Computed values

SnHf₃O₈ in P2, oxygen vacancy (V_O), site 2e at 0.23 0.92 0.33 | HSE06 (remark: further charges may be stable) | (2+/0) transition level above the valence band: 2.84 eV | (2+/0) transition level below the conduction band: 2.67 eV
GaAg₂BSe₄ in I-4, antisite gallium on the silver sublattice (Ga_Ag), site 2a at 0 0 0 | r2SCAN with HSE06 band edges (remark: further charges may be stable) | (2+/+) double donor level above the valence band: 1.04 eV | (2+/+) double donor level below the conduction band: 0.89 eV | (+/0) donor level above the valence band: 1.14 eV | donor ionization energy (+/0): 0.80 eV
ordered In₀.₇₅Al₀.₂₅P in P-43m, indium interstitial (Inᵢ) | HSE06 (remark: further charges may be stable) | (+/0) donor level above the valence band: 1.99 eV | donor ionization energy (+/0): 0.02 eV | acceptor ionization energy (0/−): 2.00 eV | (0/−) acceptor level below the conduction band: 0.01 eV
SrZrP₂O₈ in P-1, antisite zirconium on the strontium sublattice (Zr_Sr) | r2SCAN with HSE06 band edges (remark: further charges may be stable) | (2+/+) double donor level above the valence band: 4.19 eV | (2+/+) double donor level below the conduction band: 1.91 eV | (+/0) donor level above the valence band: 5.36 eV
SF6 in C2/m, F vacancy | DD-RSH-CAM | (+/0) donor level above the valence band: 7.31 eV | donor ionization energy (+/0): 7.67 eV | acceptor ionization energy (0/−): 11.24 eV | (0/−) acceptor level below the conduction band: 3.74 eV
β-Si₃N₄, hafnium–vacancy complex (Hf_Si–V_Si) | r2SCAN (remark: the host may rearrange around Hf_Si–v_Si(-1); the host may rearrange around Hf_Si–v_Si(-2); Hf_Si–v_Si can rearrange into a lower defect) | (−/2−) double acceptor level above the valence band: 1.15 eV
Nb₃LiO₈ in Cmcm, oxygen vacancy (V_O), site 4c at 0 0.92 0.25 | r2SCAN with HSE06 band edges (remark: further charges may be stable) | (2+/+) double donor level above the valence band: 3.69 eV | (2+/+) double donor level below the conduction band: 0.45 eV
In₂ZnTe₃Se in P1, substitutional magnesium impurity at the indium site (Mg_In), site 1a at 0.48 0.52 1.0 | r2SCAN+rVV10 with HSE06 band edges | acceptor ionization energy (0/−): 0.04 eV | (0/−) acceptor level below the conduction band: 1.60 eV
ordered Mg₀.₂₅Zn₀.₇₅Se in I-42m, substitutional nitrogen impurity at the selenium site (N_Se) | HSE06 (remark: further charges may be stable) | acceptor ionization energy (0/−): 0.03 eV | (0/−) acceptor level below the conduction band: 2.65 eV
wurtzite AlN in P63mc, N vacancy | HSE06 | acceptor ionization energy (0/−): 4.78 eV | (0/−) acceptor level below the conduction band: 0.82 eV | (−/2−) double acceptor level above the valence band: 5.38 eV | (−/2−) double acceptor level below the conduction band: 0.22 eV
Zr₂N₂Se in P6₃/mmc, selenium vacancy (V_Se) | r2SCAN with HSE06 band edges (remark: further charges may be stable) | (2+/+) double donor level above the valence band: 1.08 eV | (2+/+) double donor level below the conduction band: 0.08 eV
VO(PO4) in P4/n, Ti on V's site | HSE06 | (2+/+) double donor level above the valence band: 0.53 eV | (2+/+) double donor level below the conduction band: 2.58 eV | (+/0) donor level above the valence band: 0.76 eV | donor ionization energy (+/0): 2.34 eV | acceptor ionization energy (0/−): 0.78 eV | (0/−) acceptor level below the conduction band: 2.32 eV
C₂H₈NNaO₆P₂ in P-1, sodium vacancy (V_Na) | r2SCAN+rVV10 with HSE06 band edges (remark: further charges may be stable) | acceptor ionization energy (0/−): 2.03 eV | (0/−) acceptor level below the conduction band: 5.20 eV
Sr3Al2As4 in C2/c, C on As's site, site 8f at 0.16 0.08 0.57 | r2SCAN+rVV10 with HSE06 band edges (remark: further charges may be stable) | acceptor ionization energy (0/−): 0.19 eV | (0/−) acceptor level below the conduction band: 1.59 eV
Bi₂Mg₂Ca in P-3m1, substitutional tellurium impurity at the bismuth site (Te_Bi) | r2SCAN+rVV10 with HSE06 band edges (remark: further charges may be stable) | (+/0) donor level above the valence band: 1.11 eV | donor ionization energy (+/0): 0.01 eV
Al₃SmPb₂O₈ in Pn-3m, substitutional bismuth impurity at the lead site (Bi_Pb) | HSE06 (remark: further charges may be stable; The perfect crystal gains by a distortion that a defect or a carrier set off in another calculation, so it is probably unstable at 0 K, and these numbers are for the undistorted form; 4f levels left out) | (+/0) donor level above the valence band: 3.25 eV | donor ionization energy (+/0): 0.83 eV | acceptor ionization energy (0/−): 3.35 eV | (0/−) acceptor level below the conduction band: 0.72 eV
GaMg₂AgS₄ in I-42m, substitutional fluorine impurity at the sulfur site (F_S) | HSE06 | (+/−) transition level above the valence band: 2.20 eV | (+/−) transition level below the conduction band: 1.07 eV
Sr2GaNbO6 in I4/m, Fe on Nb's site | HSE06 (remark: further charges may be stable) | (2+/0) transition level above the valence band: 0.43 eV | (2+/0) transition level below the conduction band: 4.53 eV | acceptor ionization energy (0/−): 1.39 eV | (0/−) acceptor level below the conduction band: 3.57 eV | (−/2−) double acceptor level above the valence band: 1.45 eV | (−/2−) double acceptor level below the conduction band: 3.51 eV
2H-MoSe₂ in P6₃/mmc, interstitial hydrogen (Hᵢ) | HSE06 | (+/0) donor level above the valence band: 0.96 eV | donor ionization energy (+/0): 0.46 eV
NbCuS₃ in Pnma, antisite niobium on the copper sublattice (Nb_Cu) | r2SCAN with HSE06 band edges (remark: further charges may be stable) | (3+/+) transition level above the valence band: 0.61 eV | (3+/+) transition level below the conduction band: 0.40 eV | (+/0) donor level above the valence band: 0.80 eV | donor ionization energy (+/0): 0.22 eV
Hf₇Ca₂O₁₆ in R-3, calcium vacancy (V_Ca) | HSE06 | (2+/+) double donor level above the valence band: 0.57 eV | (2+/+) double donor level below the conduction band: 5.41 eV
ordered Cd₀.₂₅Zn₀.₇₅Se in P-4m2, zinc vacancy (V_Zn), site 2f at 0.5 0.5 0.26 | HSE06 (remark: further charges may be stable) | (2+/0) transition level above the valence band: 0.29 eV | (2+/0) transition level below the conduction band: 1.81 eV | acceptor ionization energy (0/−): 0.64 eV | (0/−) acceptor level below the conduction band: 1.46 eV | (−/2−) double acceptor level above the valence band: 0.68 eV | (−/2−) double acceptor level below the conduction band: 1.42 eV
HgRh2Se4 in Fd-3m, Tb on Hg's site | r2SCAN with HSE06 band edges (remark: further charges may be stable; 4f levels left out) | (+/0) donor level above the valence band: 0.94 eV | donor ionization energy (+/0): 0.01 eV
black P in Cmce, interstitial lithium (Liᵢ) | r2SCAN+rVV10 with HSE06 band edges | (+/0) donor level above the valence band: 0.38 eV | donor ionization energy (+/0): 0.02 eV
Ta2Ni3S8 in Pbam, Mn on Ni's site, site 4g at 0.15 0.27 0 | HSE06 | (+/0) donor level above the valence band: 0.46 eV | donor ionization energy (+/0): 0.63 eV
BiSrO₃ in C2/c, oxygen vacancy (V_O), site 8f at 0.18 0.03 0.37 | r2SCAN with HSE06 band edges (remark: further charges may be stable) | (0/2−) transition level above the valence band: 1.17 eV | (0/2−) transition level below the conduction band: 0.22 eV
Ga₂Pr₄O₉ in P2₁/c, oxygen vacancy (V_O), site 4e at 0.42 0.0 0.11 | DD-RSH-CAM (remark: further charges may be stable; 4f levels left out) | (2+/+) double donor level above the valence band: 4.73 eV | (2+/+) double donor level below the conduction band: 1.94 eV | (+/0) donor level above the valence band: 5.61 eV | donor ionization energy (+/0): 1.05 eV
a-Ga₄₀O₆₀, substitutional tungsten impurity at the gallium site (W_Ga), mean over sites | HSE06 (remark: this method failed its lab check; a learned potential made the glass) | (3+/2+) triple donor level above the valence band: 2.69 eV | (3+/2+) triple donor level below the conduction band: 1.05 eV | (2+/+) double donor level above the valence band: 3.38 eV | (2+/+) double donor level below the conduction band: 0.37 eV
IrSbTe in P2₁3, substitutional bromine impurity at the tellurium site (Br_Te) | HSE06 (remark: further charges may be stable) | (+/0) donor level above the valence band: 1.23 eV | donor ionization energy (+/0): 0.03 eV
I-WCu₂S₄ in I-42m, tungsten vacancy (V_W) | r2SCAN+rVV10 with HSE06 band edges (remark: further charges may be stable) | acceptor ionization energy (0/−): 1.58 eV | (0/−) acceptor level below the conduction band: 0.75 eV | (−/2−) double acceptor level above the valence band: 2.26 eV | (−/2−) double acceptor level below the conduction band: 0.07 eV
Bi₂ZnBa₂ in Ibam, substitutional oxygen impurity at the bismuth site (O_Bi) | HSE06 (remark: further charges may be stable) | (+/−) transition level above the valence band: 0.26 eV | (+/−) transition level below the conduction band: 0.29 eV
MgCdSe2 in P-4m2, interstitial H | DD-RSH-CAM | (+/−) transition level above the valence band: 2.32 eV | (+/−) transition level below the conduction band: 0.88 eV